Calculations on interstitial F neighboring Cd replacing Ga in wurtzite GaN in P6₃mc with hybrid DFT (HSE06) (remark: Cd_Ga–F_i can rearrange into a lower defect) yield a net spin magnetic moment ms at defect charge -1 of 1 μB and a net spin magnetic moment ms at defect charge -2 of 0 μB.
With hybrid DFT (HSE06), we obtain for Se on a lattice site neighboring Pt on a lattice site in c-Si (remark: another spin is within 0.1 eV) a net spin magnetic moment ms at defect charge 0 of 2 μB.
Calculations on C replacing La in hexagonal La₂O₃ in P-3m1 with hybrid DFT (HSE06) (remark: C_La(-5) may not be converged; C_La can rearrange into a lower defect; the host may rearrange around C_La(-5)) yield a net spin magnetic moment ms at defect charge -5 of 0 μB.
Calculations on interstitial K neighboring Zr replacing Si in alpha-quartz SiO₂ in P3₂21 with hybrid DFT (HSE06) (remark: the host may rearrange around Zr_Si–K_i(-1); Zr_Si–K_i(-1) may not be converged) yield a net spin magnetic moment ms at defect charge -1 of 0 μB.
Calculations on interstitial F neighboring Y replacing Hf in baddeleyite-type HfO₂ with hybrid DFT (HSE06) (remark: Y_Hf–F_i can rearrange into a lower defect) yield a net spin magnetic moment ms at defect charge -2 of 0 μB.